Calculated properties

Formula, Space group, Theory, Result
zinc-blende ScN, -, DFT-PBEsol, volume of the conventional unit cell (Z = 4) 113.4 Å³
Ti2ZnAl, "P4/mmm, #123", DFT (r2SCAN), volume of the conventional unit cell (Z = 1) 63.36 Å³
AgZnCl3, Cmc21, r²SCAN+D3(BJ), volume of the conventional unit cell (20 atoms) 474.9 Å³
Cs5GaBr6, "C2/m, #12", r²SCAN+rVV10, volume of the conventional unit cell (Z = 2) 1051 Å³
SiNH6F, "R3m, #160", HSE06+D3, "volume of the conventional unit cell (hexagonal axes, Z = 3) 275.6 Å³; volume per atom 10.21 Å³"
Cd3Zn2Se2Te3, "R3m, #160", DFT (r2SCAN), volume of the conventional unit cell (hexagonal axes) 898.2 Å³; number of formula units Z 3; volume per atom 29.94 Å³
Ta2W4Mo, "R-3m, #166", DFT (r2SCAN), volume of the conventional unit cell (hexagonal axes) 344.8 Å³; number of atoms in the cell 21; volume per atom 16.42 Å³
Hf3TiRh2, "P4mm, #99", optB88-vdW, volume of the conventional unit cell (6 atoms) 107.5 Å³
HfTaNbAl9, "Fmm2, #42", MACE-MPA-0 (machine-learned potential), volume of the conventional unit cell 758.3 Å³; number of formula units Z 4
Ta3Ag, C2/m, DFT (r2SCAN), volume of the conventional unit cell 285.8 Å³; number of formula units Z 4; volume per atom 17.86 Å³
InGaAsSb, "P4/mmm, #123", HSE12, volume of the conventional unit cell 93.09 Å³; number of formula units Z 1
Ga2AlPAs2, "I-4m2, #119", DFT-PBE, volume of the conventional unit cell (Z = 2) 275.2 Å³
LaPdP, "P63/mmc, #194", AM05, volume of the conventional unit cell (6 atoms) 122.1 Å³
Ga6PAs5, C2, hybrid DFT (HSE06), volume of the conventional unit cell 539.7 Å³; number of formula units Z 2
CaIrO3F, "P21/c, #14", DFT (r2SCAN), volume of the conventional unit cell 304.3 Å³; number of atoms in the cell 24
InGaS3, Cmc21, DFT (LDA), volume of the conventional unit cell (Z = 4) 427.5 Å³
BaLaPd2P2, "P-3m1, #164", optB86b-vdW, volume of the conventional unit cell 134.5 Å³; number of formula units Z 1
AgH3F4, "C2/m, #12", r²SCAN+D4, volume of the conventional unit cell (32 atoms) 391.0 Å³
CaPt3Al2, P6/mmm, hybrid DFT (HSE06), volume of the conventional unit cell 105.8 Å³; number of atoms in the cell 6
BaMgSn3, I4mm, DFT (r2SCAN), volume of the conventional unit cell (Z = 2) 311.0 Å³
Rb2Pu2SnSe6, C2/m, r²SCAN+rVV10, volume of the conventional unit cell 727.8 Å³; number of formula units Z 2
RhNi2Al3, "P-3m1, #164", DFT (LDA), volume of the conventional unit cell 72.02 Å³; number of atoms in the cell 6
Y2Cu2Ge3, "Cmcm, #63", DFT (r2SCAN), volume of the conventional unit cell 521.6 Å³; number of atoms in the cell 28; volume per atom 18.63 Å³
Ca2V(HPO4)2(PO4)·H2O, "C2/c, #15", r²SCAN+U, volume of the conventional unit cell (92 atoms) 974.3 Å³